Simulation summary

formula  space group  case  method  remark  result
Nb4N5  I4/m  dilute Si solute  r²SCAN  it replaces Nb  dissolution energy at saturation 2.79 eV; solute misfit volume -4.7 Å³ per solute atom
ordered NiGe<sub>0.25</sub>Si<sub>0.75</sub>  No. 11  Ag at infinite dilution  r²SCAN  it replaces Si  dissolution energy at saturation 1.26 eV; solute misfit volume 5.4 Å³ per solute atom
TaSiAs  No. 129  Sb at infinite dilution  r²SCAN  it replaces As  dissolution energy at saturation 0.51 eV; solute misfit volume 6.4 Å³ per solute atom
dizirconium silicide  No. 140  dilute C<sub>Si</sub>  r²SCAN  -  dissolution energy at saturation 2.40 eV; solute misfit volume -10.5 Å³ per solute atom
chromium heminitride  No. 162  S at infinite dilution  r²SCAN  it replaces N  dissolution energy at saturation 2.32 eV; solute misfit volume 13.7 Å³ per solute atom
Ni<sub>3</sub>Sn<sub>4</sub>  No. 12  Hf at infinite dilution  r²SCAN  it replaces Sn  dissolution energy at saturation 1.11 eV; solute misfit volume -0.9 Å³ per solute atom
TiTaN2  P4/mmm  dilute Sn solute  r²SCAN  it replaces Ta  dissolution energy at saturation 3.48 eV; solute misfit volume 3.9 Å³ per solute atom
L12 Ni<sub>3</sub>Cu  -  Te at infinite dilution  r²SCAN  it replaces Cu  dissolution energy at saturation 0.73 eV; solute misfit volume 8.2 Å³ per solute atom
Ti2Ag  I4/mmm  dilute Al solute  r²SCAN  it replaces Ag  dissolution energy at saturation 0.51 eV; solute misfit volume -1.0 Å³ per solute atom
dicobalt nitride  No. 58  Al at infinite dilution  r²SCAN  it replaces Co  dissolution energy at saturation 2.44 eV; solute misfit volume 3.3 Å³ per solute atom
SrNiGe<sub>3</sub>  No. 107  P at infinite dilution  r²SCAN  it replaces Ge  dissolution energy at saturation 0.41 eV; solute misfit volume -3.9 Å³ per solute atom
Ta2N  P-31m  dilute Mo solute  r²SCAN  it replaces Ta  dissolution energy at saturation 0.77 eV; solute misfit volume -1.5 Å³ per solute atom
SrRuO3  I4/mcm  dilute Ni solute  r²SCAN  it replaces Ru  dissolution energy at saturation -0.04 eV; solute misfit volume -1.2 Å³ per solute atom; solute magnetic moment 1.6 μB
BaIr<sub>2</sub>Si<sub>2</sub>  No. 14  P at infinite dilution  r²SCAN  it replaces Si  dissolution energy at saturation -0.13 eV; solute misfit volume -2.4 Å³ per solute atom
Mo<sub>3</sub>Al<sub>8</sub>  No. 12  Y at infinite dilution  r²SCAN  it replaces Al  dissolution energy at saturation 2.05 eV; solute misfit volume 14.8 Å³ per solute atom
yttrium hexaboride  No. 221  Cu at infinite dilution  r²SCAN  it replaces Y  dissolution energy at saturation 0.84 eV; solute misfit volume 4.4 Å³ per solute atom
epsilon-Cu<sub>3</sub>Sn  No. 59  Nb at infinite dilution  r²SCAN  it replaces Cu  dissolution energy at saturation 1.25 eV; solute misfit volume 9.1 Å³ per solute atom
Ba<sub>2</sub>In  No. 62  Sn at infinite dilution  r²SCAN  it replaces In  dissolution energy at saturation 0.04 eV; solute misfit volume 1.4 Å³ per solute atom
δ-AuSn  P63/mmc  dilute Te solute  r²SCAN  it replaces Sn  dissolution energy at saturation 0.46 eV; solute misfit volume 5.2 Å³ per solute atom
YbAuIn  P-62m  dilute Mn solute  r²SCAN  it replaces Au  dissolution energy at saturation 0.13 eV; solute misfit volume -0.6 Å³ per solute atom; solute magnetic moment 3.8 μB
B2 TiRe  -  Sn at infinite dilution  r²SCAN  it replaces Re  dissolution energy at saturation -0.14 eV; solute misfit volume 7.0 Å³ per solute atom
NiPt3  P4/mmm  dilute Si solute  r²SCAN  it replaces Ni  dissolution energy at saturation 0.44 eV; solute misfit volume 0.2 Å³ per solute atom
BaTiCuAs2  I-4m2  dilute Cr solute  r²SCAN  it replaces Ti  dissolution energy at saturation -0.51 eV; solute misfit volume 0.5 Å³ per solute atom; solute magnetic moment 3.5 μB
Cr<sub>2</sub>As  No. 189  Al at infinite dilution  r²SCAN  it replaces As  dissolution energy at saturation 0.85 eV; solute misfit volume 2.9 Å³ per solute atom